Simulation summary

SnAs2Te4 in R-3m; optB88-vdW; conventional cell volume (hexagonal axes, Z = 3): 651.2 Å³